1. zinc-blende InP (#216), Mg–S complex (Mg$_{In}$–S$_{P}$): DFT-HSE06 (remark: shallow levels aren't counted) only stable charge state 0 e
2. beta-Ga2O3 (C2/m), Ge on Ga's site next to In on Ga's site: DFT-HSE06 (remark: shallow levels aren't counted) only stable charge state 1 e